First-principles data

the a-HfSiO4/Ga3Ni interface was studied in r²SCAN (remark: a learned potential made the glass), where its vacuum work function of the electrode cleaved from the insulator equals 4.269 eV and its W_sep (unrelaxed) equals 0.378 J/m^2.

ZrPdCu4 (F-43m) was studied in r²SCAN, where its λ at the reflectance dip equals 450 nm and its dip reflectivity R_dip equals 49 %.

LiCoPO4 (C2/c) (at 300 K) was studied in r2SCAN+U, where its upper cut-off frequency enclosing 50% of the integrated spectral thermal conductivity κ(ω) for 100 nm grains equals 108 cm⁻¹ and its upper cut-off frequency enclosing 90% of the integrated spectral thermal conductivity κ(ω) for 100 nm grains equals 240 cm⁻¹.

TeS (P212121) was studied in r2SCAN+rVV10, where its number of 5s electrons per tellurium atom in filled states equals 1.9, its tellurium 5s band centre (filled states only, valence band top at zero) equals -11.19 eV, its number of 5p electrons per tellurium atom in filled states equals 3.7, its tellurium 5p band centre (filled states only, valence band top at zero) equals -3.18 eV, its number of 3p electrons per sulfur atom in filled states equals 4.4 and its sulfur 3p band centre (filled states only, valence band top at zero) equals -3.32 eV.

Pr3MnBi5 (P63/mcm) was studied in r2SCAN+rVV10, where its electronic DOS at the Fermi energy equals 0.37 per eV per atom.

Within r2SCAN+rVV10 with HSE06 band edges, Cmcm Pd3S(110) on Fdd2 Ba3P4(100) (remark: this method failed a lab check: a barrier's change between two metals on one substrate) is found to have a Schottky barrier Φn of 0.53 eV and a Schottky barrier Φp of 0.54 eV.

VRh3 (P6_3/mmc) was studied in r²SCAN, where its unscreened Drude plasma frequency ħω_p equals 5.16 eV, its minimum unscreened plasma energy over polarizations equals 4.97 eV, its lowest bulk plasmon energy equals 9.78 eV, its −ε1/ε2 at 633 nm equals 0.01, its solar absorptance αs (opaque) equals 30 % and its luminous transmittance T_lum for a 10 nm thin film equals 5 %.

Zr4ZnO2 (Cmcm) was studied in r²SCAN (remark: metallic, and in good metals electrons carry most of the heat), where its B/G ratio equals 2.04, its vl equals 6.14 km/s, its speed of sound (transverse waves) equals 3.34 km/s, its average acoustic velocity equals 3.73 km/s, its T_Debye equals 446 K and its glass limit of κ_lat equals 1.2 W/(m K).

Within HSE06, C8H15N5O8 (P-1) is found to have a computed minimum direct energy gap of 4.81 eV and a computed Eg^SOC of 4.79 eV.

YMnSi2 (Cmcm) was studied in r²SCAN, where its worst-axis ρ0λ equals 43.6 ×10⁻¹⁶ Ω m².

Within r2SCAN+rVV10, CsPbP (P6_3mc) is found to have a modulus of elasticity in shear of 15 GPa and a modulus of elasticity of 38 GPa.

Within r2SCAN+rVV10, a-Hf0.77Al0.15Zr0.08O1.353N0.382 (remark: a learned potential made the glass) is found to have a mass density of 8.71 g/cm3.

BiZr3F15 (P-1) was studied in HSE06, where its computed energy band gap equals 6.96 eV.

Bi2GeO5(100) (Cmc2_1) covered by scandium monoselenide (100) (Fm-3m) was studied in r2SCAN+rVV10 (remark: this method failed a lab check: work of separation), where its W_sep equals 2.33 J/m^2.

Within r2SCAN+rVV10, C17H14CuN5S (P-1) is found to have a modulus of elasticity in shear of 5.2 GPa, a modulus of elasticity of 14.0 GPa, a transverse contraction ratio of 0.34, a ρ of 1.62 g/cm3, an incompressibility K of 12.7 GPa and a universal anisotropy factor AU of 3.9.

CrTiMoO6 (Cmmm) was studied in r2SCAN+U, where its E_form equals -2.53 eV/atom.

Na2B2Se7 (C2/c) was studied in HSE06, where its computed energy band gap equals 2.48 eV.

Within r²SCAN, Li2PuPN (I4/mcm) is found to have a zz component of the Li electric-field-gradient tensor in its principal axis system of -0.196 ×10²¹ V/m², an electric field gradient asymmetry η at the lithium nucleus of 0.14, a magnitude of the Li quadrupole coupling constant of 0.189 MHz, a highest NQR transition frequency for Li of 0.095 MHz, a zz component of the P electric-field-gradient tensor in its principal axis system of 0.93 ×10²¹ V/m² and an electric field gradient asymmetry η at the phosphorus nucleus of 0.10.

Ag2PtPd (P4/mmm) was studied in PBEsol (remark: without LO-TO splitting), where its maximum zone-center phonon frequency (no LO-TO splitting) equals 198 cm⁻¹.

TaNbRhAu (P4mm) was studied in r²SCAN, where its V/N equals 16.8 Å³/atom.

BaScSi (P4/nmm) was studied in HSE06, where its computed energy band gap equals 0.00 eV.

Within r2SCAN and r2SCAN+rVV10, BaSrMgAsP (Cmc2_1) is found to have a max. polar LO freq. of 342 cm⁻¹.

Ge2SSe (I41/amd) was studied in optB88-vdW, where its V/N equals 22.3 Å³/atom.

C4H9Cl2F3O3PSeSb (P2_1/c) was studied in rVV10 (remark: without LO-TO splitting), where its maximum zone-center phonon frequency (no LO-TO splitting) equals 3082 cm⁻¹.

Y2Pd6Sb3 (P-62m) was studied in r²SCAN, where its Fermi-level density of states g(EF) in the presence of SOC equals 0.41 per eV per atom.

Within PBEsol, wurtzite beryllium selenide (P6_3mc) ((11-20) biaxial strain, ε = +1.5%) is found to have a strain energy per atom of 3.490 meV/atom and a ⟨σ∥⟩ (tension positive) of 2.630 GPa.

ScAgSe2 (P-3m1) (at 3 GPa) was studied in LDA, where its V/N equals 19.4 Å³/atom.

HfNb2In (P4/mmm) was studied in r²SCAN, where its worst-axis ρ0λ equals 13.7 ×10⁻¹⁶ Ω m².

the half-Heusler TiPtGe (1 1 1) surface (F-43m) (Ge termination above Pt and, on the other side, Ti termination above Pt) was studied in r²SCAN, where its average surface formation energy equals 1.77 J/m^2, its offset of the empty surface band minimum below the bulk CBM equals 0.40 eV and its mean direction-averaged surface stress (tensile positive) equals -0.4 N/m.

Within r²SCAN, Zr6GaSb2 (P-62m) is found to have a modulus of elasticity in shear of 62.6 GPa, a modulus of elasticity of 160 GPa, a transverse contraction ratio of 0.27, a ρ of 7.21 g/cm3, an incompressibility K of 116 GPa and a universal anisotropy factor AU of 0.14.

CaHg4F12 (I4/mmm) was studied in r²SCAN, where its reflectivity for light of wavelength 450 nm equals 6 %, its reflectivity for light of wavelength 550 nm equals 5 %, its reflectivity for light of wavelength 633 nm equals 4 % and its reflectivity for light of wavelength 650 nm equals 5 %.

Within WC, HfFe2Pd9 (P-3m1) (remark: not the ground state) is found to have a net spin moment of 0.71 Bohr magnetons per atom.